triclinic CuMn$_2$(PO$_4$)$_2$ (P$\bar{1}$)
functional: r2SCAN+U
formation energy: -2.23 eV per atom

triclinic CaCrP$_2$O$_7$ (P$\bar{1}$), temp. 300 K
functional: r2SCAN+U
median speed (heat carriers along the worst direction): 1.8 km/s
median lifetime (heat carriers along the worst direction): 2.6 ps

tetragonal Mg$_2$Sc$_2$Ta (I4/mmm)
functional: r²SCAN
density: 4.847 g/cm³
mean distance to the nearest neighbour: 3.016 Å
lattice constant a: 3.016 Å
lattice constant c: 24.06 Å
mean distance from the Ta site to its 12 nearest neighbours: 3.057 Å

Rh3Ir2 (P21/m)
functional: r²SCAN
volume: 13.9 Å³ per atom

orthorhombic AcHf$_2$N$_3$ (Immm)
functional: r²SCAN
volume: 14.8 Å³ per atom

orthorhombic TiO(SO$_4$) (titanyl sulfate) (Pnma)
functional: r²SCAN
mean Bader charge (Ti): 2.42 e
mean Bader charge (S): 4.18 e
mean Bader charge (O): -1.32 e

tetragonal AlB$_4$P$_4$Sb (I$\bar{4}$)
functional: PET-OMAD-S (machine-learned potential)
elastic constant C44: 104.0 GPa
Poisson's ratio (Hill average): 0.221
Vickers hardness (empirical estimate): 13.42 GPa
longitudinal speed of sound in a polycrystal: 8.193 km/s
transverse speed of sound in a polycrystal: 4.902 km/s
elastic Debye temperature: 667.1 K

murdochite-type Ni$_6$MnO$_8$ (Fm$\bar{3}$m), gap: own, wavelength: 589, thickness: 200
functional: r2SCAN+U with independent particles and r2SCAN+U's gap, at long wavelengths
long-wave refractive index by independent particles: 2.35
long-wave birefringence by independent particles: 0.006

AlTi15O32 (P-4m2)
functional: r2SCANh
remark: the magnetic order is undecided
largest atomic moment: 0.19 μB
magnetisation: 0.02 T

cubic Sc$_{12}$Co$_6$Cu (Im$\bar{3}$)
functional: r²SCAN
calculated band gap: 0.00 eV

spodumene (LiAlSi$_2$O$_6$)
functional: r²SCAN
hole mass (at 10° from c): 1.5 m_e
hole mass (along b): 3.8 m_e
hole mass (at 10° from the normal to the bc plane): 20 m_e

RuLi2F6 (P4_2/mnm)
functional: HSE06
electronic permittivity: 2.45
refractive index: 1.57
birefringence: 0.037
reflectance below the gap: 0.049
electronic polarisability: 7.53 Å³ per formula unit

orthorhombic Sr$_3$P$_4$ (Fdd2)
functional: r2SCAN+rVV10 and r2SCAN
elastic constant (C44): 31.9 GPa
elastic constant (C55): 28.0 GPa
elastic constant (C66): 33.2 GPa

trigonal Cs$_3$As$_2$F$_9$ (P$\bar{3}$m1)
functional: r²SCAN
electron density of states mass: 2.0 m_e
effective density of conduction states at 300 K: 6.8e+19 per cm³
distance to the next conduction band: 0.00 eV
hole mass: 1.1 m_e
hole density of states mass: 1.3 m_e
effective density of valence states at 300 K: 3.6e+19 per cm³

rhombohedral Ba$_4$Mn$_3$ScO$_{12}$ (R$\bar{3}$m)
functional: r2SCAN+U
states at the Fermi level per eV per atom of its element (Ba 5d): 0.040
states at the Fermi level per eV per atom of its element (Mn 3d): 0.32
states at the Fermi level per eV per atom of its element (Sc 3d): 0.033
states at the Fermi level per eV per atom of its element (O 2p): 0.65

cubic NaZnIn$_3$Bi$_4$ (P$\bar{4}$3m)
functional: r2SCAN+rVV10
density: 7.03 g/cm³
energy above competing phases: 15 meV/atom
cohesive energy: 2.43 eV/atom
states at Fermi level: 0.01 per eV per atom